| Compound | Space group | Case | Theory | Remark | Result |
|---|---|---|---|---|---|
| BaGeS3 | P21/c, monoclinic | gap: HSE06, wavelength: 589, thickness: 500 | r2SCAN with independent particles and HSE06's gap, where absorption reaches 1 per μm | by direct transitions alone, 0.20 eV above the indirect gap | photon energy at which absorption reaches 1 per μm 3.74 eV |
| mercury amide chloride | Pmma, orthorhombic | conduction electrons | HSE06 + SOC | - | Seebeck coefficient at 900 K (doping 1e+18 per cm³) -565 μV/K; Seebeck coefficient at 900 K (doping 1e+19 per cm³) -367 μV/K; Seebeck coefficient at 900 K (doping 1e+20 per cm³) -180 μV/K |
| Sc4Se3S2 | C2/m, monoclinic | (101)-oriented surface, outermost layer Sc4Se3S2, subsurface Sc4Se3S2 | r2SCAN meta-GGA | - | work function 3.61 eV |
| Si2Te3 | C2 | - | HSE06+D3 | - | volume 29.9 Å³ per atom |
| ordered ScP0.25Sb0.75 | Cmmm, orthorhombic | - | HSE06 hybrid DFT | - | formation energy -1.23 eV per atom |
| T2-MgAl2C2 | P-3m1 | Sc on Mg's site | r2SCAN with HSE06 band edges | further charges may be stable | zero phonon line (hole capture at charge 0) 1.84 eV; relaxation energy (hole capture at charge 0) 0.31 eV; mean phonon energy (hole capture at charge 0) 74 meV; lower bound on the Huang Rhys factor (hole capture at charge 0) 4.2; classical barrier to nonradiative capture (hole capture at charge 0) 1.84 eV; emission peak if radiative (hole capture at charge 0) 1.52 eV |
| C3H4KN7O | P21, monoclinic | (001)-oriented surface, outermost layer H, subsurface HNO, from the bulk band edges | r2SCAN+rVV10 | - | surface electron affinity 2.31 eV |
| CuZn2F6 | P42/mnm | - | r2SCAN meta-GGA | - | electron density of states mass 21 m_e; effective density of conduction states at 300 K 2.4e+21 per cm³; distance to the next conduction band of its spin 0.00 eV; hole density of states mass 35 m_e; effective density of valence states at 300 K 5.3e+21 per cm³; distance to the next valence band of its spin 0.00 eV |
| ordered Ga0.875Al0.125As | F-43m, cubic | - | r2SCAN meta-GGA | - | highest phonon frequency 370 cm-1; highest longitudinal phonon frequency at gamma 366 cm-1; mean phonon frequency 189 cm-1; Debye temperature of the mean phonon frequency 363 K; widest phonon gap 66 cm-1; zero point energy 35.2 meV/atom |
| h-boron nitride | P63/mmc, hexagonal | holes | HSE06 + SOC | - | Seebeck coefficient at 600 K (doping 1e+18 per cm³) 765 μV/K; Seebeck coefficient at 600 K (doping 1e+19 per cm³) 566 μV/K; Seebeck coefficient at 600 K (doping 1e+20 per cm³) 368 μV/K; Seebeck coefficient at 600 K (doping 1e+21 per cm³) 170 μV/K |
| CuBe2GaS4 | I-42m | - | r2SCAN+rVV10 | - | computed band gap 2.47 eV |
| TlScS2 | P63/mmc, hexagonal | - | r2SCAN + SOC | The undoped crystal's own electrons and holes change the coefficient by 10 μV/K or more up to 10¹⁸ per cm³ at 900 K, and the second set's often at heavier doping and lower temperature too. Those values hang on the gap, and on giving electrons and holes the same relaxation time. r2SCAN usually makes a gap too narrow. HSE06 gives these bands a gap of 1.27 eV | undoped Seebeck coefficient (600 K) 488 μV/K; undoped Seebeck coefficient (900 K) 321 μV/K |